First-principles data

With r2SCAN+rVV10, we obtain for C$_{14}$H$_8$Br$_2$ (P2$_1$) a bulk over shear modulus of 2.29, a longitudinal sound speed of 3.09 km/s, a transverse sound speed of 1.62 km/s, a mean sound speed of 1.82 km/s, a Debye temperature of 242 K and a minimum lattice thermal conductivity of 0.71 W/(m K).
With r2SCAN, we obtain for K$_3$NaV$_2$O$_7$ (potassium sodium vanadium oxide) (C2/m) a bulk over shear modulus of 1.77, a longitudinal sound speed of 4.93 km/s, a transverse sound speed of 2.80 km/s, a mean sound speed of 3.11 km/s, a Debye temperature of 368 K and a minimum lattice thermal conductivity of 0.92 W/(m K).
Calculations on NaReH2Cl8 (P-1) with r2SCAN+rVV10 yield a bulk over shear modulus of 2.21, a longitudinal sound speed of 2.57 km/s, a transverse sound speed of 1.36 km/s, a mean sound speed of 1.52 km/s, a Debye temperature of 160 K and a minimum lattice thermal conductivity of 0.37 W/(m K).
Calculations on Mg4HfAg5 (P4/mmm) with r2SCAN (remark: metallic, and in good metals electrons carry most of the heat) yield a bulk over shear modulus of 2.51, a longitudinal sound speed of 4.03 km/s, a transverse sound speed of 2.06 km/s, a mean sound speed of 2.30 km/s, a Debye temperature of 260 K and a minimum lattice thermal conductivity of 0.65 W/(m K).
Calculations on Ni5Cu2Zn (I4/mmm) with r2SCAN (remark: metallic, and in good metals electrons carry most of the heat) yield a bulk over shear modulus of 2.55, a longitudinal sound speed of 5.63 km/s, a transverse sound speed of 2.86 km/s, a mean sound speed of 3.20 km/s, a Debye temperature of 429 K and a minimum lattice thermal conductivity of 1.3 W/(m K).
With r2SCAN, we obtain for NiPt$_2$S$_4$ (nickel platinum sulfide) (Fd$\bar{3}$m) a bulk over shear modulus of 2.14, a longitudinal sound speed of 5.16 km/s, a transverse sound speed of 2.77 km/s, a mean sound speed of 3.09 km/s, a Debye temperature of 359 K and a minimum lattice thermal conductivity of 0.91 W/(m K).
Calculations on V$_2$FeB$_2$ (vanadium iron boride) (P4/mbm) with r2SCAN (remark: metallic, and in good metals electrons carry most of the heat) yield a bulk over shear modulus of 1.30, a longitudinal sound speed of 9.14 km/s, a transverse sound speed of 5.64 km/s, a mean sound speed of 6.22 km/s, a Debye temperature of 878 K and a minimum lattice thermal conductivity of 2.6 W/(m K).
With r2SCAN+rVV10, we obtain for BaSr2AsN (P4/mmm) a bulk over shear modulus of 1.33, a longitudinal sound speed of 4.58 km/s, a transverse sound speed of 2.80 km/s, a mean sound speed of 3.10 km/s, a Debye temperature of 304 K and a minimum lattice thermal conductivity of 0.62 W/(m K).
Calculations on Sc2MgRh3 (P-3m1) with r2SCAN (remark: metallic, and in good metals electrons carry most of the heat) yield a bulk over shear modulus of 2.19, a longitudinal sound speed of 5.59 km/s, a transverse sound speed of 2.98 km/s, a mean sound speed of 3.33 km/s, a Debye temperature of 394 K and a minimum lattice thermal conductivity of 1.0 W/(m K).
With r2SCAN, we obtain for AgCrZrS$_4$ (silver chromium zirconium sulfide) (Cm) a bulk over shear modulus of 2.56, a longitudinal sound speed of 4.28 km/s, a transverse sound speed of 2.17 km/s, a mean sound speed of 2.43 km/s, a Debye temperature of 265 K and a minimum lattice thermal conductivity of 0.64 W/(m K).
Calculations on NiS$_6$F$_2$ (C2/m) with r2SCAN+rVV10 yield a bulk over shear modulus of 2.05, a longitudinal sound speed of 3.76 km/s, a transverse sound speed of 2.04 km/s, a mean sound speed of 2.28 km/s, a Debye temperature of 256 K and a minimum lattice thermal conductivity of 0.62 W/(m K).
Calculations on HoIrSi (holmium iridium silicide) (Pnma) with r2SCAN (remark: metallic, and in good metals electrons carry most of the heat) yield a bulk over shear modulus of 1.93, a longitudinal sound speed of 4.71 km/s, a transverse sound speed of 2.61 km/s, a mean sound speed of 2.90 km/s, a Debye temperature of 332 K and a minimum lattice thermal conductivity of 0.82 W/(m K).
With r2SCAN, we obtain for B2 HfCo (Pm$\bar{3}$m) (remark: metallic, and in good metals electrons carry most of the heat) a bulk over shear modulus of 1.77, a longitudinal sound speed of 4.63 km/s, a transverse sound speed of 2.63 km/s, a mean sound speed of 2.92 km/s, a Debye temperature of 346 K and a minimum lattice thermal conductivity of 0.87 W/(m K).
Calculations on Y$_3$ScSi$_2$ (yttrium scandium silicide) (Immm) with r2SCAN (remark: metallic, and in good metals electrons carry most of the heat) yield a bulk over shear modulus of 1.43, a longitudinal sound speed of 5.75 km/s, a transverse sound speed of 3.46 km/s, a mean sound speed of 3.83 km/s, a Debye temperature of 394 K and a minimum lattice thermal conductivity of 0.84 W/(m K).
Calculations on Cr$_4$Al$_{13}$Ge$_4$ (chromium aluminum germanide) (F$\bar{4}$3m) with r2SCAN (remark: metallic, and in good metals electrons carry most of the heat) yield a bulk over shear modulus of 1.49, a longitudinal sound speed of 6.83 km/s, a transverse sound speed of 4.07 km/s, a mean sound speed of 4.50 km/s, a Debye temperature of 535 K and a minimum lattice thermal conductivity of 1.3 W/(m K).
With r2SCAN, we obtain for Ca3CuIn3Sn2 (P-62m) (remark: metallic, and in good metals electrons carry most of the heat) a bulk over shear modulus of 1.54, a longitudinal sound speed of 4.09 km/s, a transverse sound speed of 2.41 km/s, a mean sound speed of 2.67 km/s, a Debye temperature of 271 K and a minimum lattice thermal conductivity of 0.58 W/(m K).
With r2SCAN, we obtain for BaGa$_2$B$_2$O$_7$ (Cmcm) a bulk over shear modulus of 2.54, a longitudinal sound speed of 5.44 km/s, a transverse sound speed of 2.77 km/s, a mean sound speed of 3.10 km/s, a Debye temperature of 399 K and a minimum lattice thermal conductivity of 1.1 W/(m K).
Calculations on Sr$_2$LaPd$_4$Ge$_4$ (strontium lanthanum palladium germanide) (Immm) with r2SCAN (remark: metallic, and in good metals electrons carry most of the heat) yield a bulk over shear modulus of 2.57, a longitudinal sound speed of 4.27 km/s, a transverse sound speed of 2.16 km/s, a mean sound speed of 2.42 km/s, a Debye temperature of 259 K and a minimum lattice thermal conductivity of 0.61 W/(m K).
Calculations on TaV$_2$W$_2$Si$_{10}$ (tantalum vanadium tungsten silicide) (I4/mmm) with r2SCAN (remark: metallic, and in good metals electrons carry most of the heat) yield a bulk over shear modulus of 1.16, a longitudinal sound speed of 7.56 km/s, a transverse sound speed of 4.78 km/s, a mean sound speed of 5.26 km/s, a Debye temperature of 661 K and a minimum lattice thermal conductivity of 1.7 W/(m K).
Calculations on In$_7$Te$_{10}$ (indium telluride) (R32) with r2SCAN+rVV10 yield a bulk over shear modulus of 1.66, a longitudinal sound speed of 2.55 km/s, a transverse sound speed of 1.47 km/s, a mean sound speed of 1.63 km/s, a Debye temperature of 147 K and a minimum lattice thermal conductivity of 0.28 W/(m K).
With r2SCAN+rVV10, we obtain for SnGeTe2 (R-3m) a bulk over shear modulus of 1.30, a longitudinal sound speed of 3.98 km/s, a transverse sound speed of 2.45 km/s, a mean sound speed of 2.71 km/s, a Debye temperature of 263 K and a minimum lattice thermal conductivity of 0.52 W/(m K).
Calculations on Ba$_3$V$_2$O$_3$S$_4$ (P6$_3$) with r2SCAN yield a bulk over shear modulus of 2.50, a longitudinal sound speed of 4.21 km/s, a transverse sound speed of 2.15 km/s, a mean sound speed of 2.41 km/s, a Debye temperature of 254 K and a minimum lattice thermal conductivity of 0.60 W/(m K).
With r2SCAN, we obtain for the La-Co-Rh-Sn compound LaCoRhSn$_2$ (P4/nmm) (remark: metallic, and in good metals electrons carry most of the heat) a bulk over shear modulus of 2.30, a longitudinal sound speed of 4.24 km/s, a transverse sound speed of 2.22 km/s, a mean sound speed of 2.49 km/s, a Debye temperature of 268 K and a minimum lattice thermal conductivity of 0.63 W/(m K).
Calculations on trilithium tantalate (Li$_3$TaO$_4$) (P2/c) with r2SCAN yield a bulk over shear modulus of 1.58, a longitudinal sound speed of 5.60 km/s, a transverse sound speed of 3.28 km/s, a mean sound speed of 3.64 km/s, a Debye temperature of 515 K and a minimum lattice thermal conductivity of 1.5 W/(m K).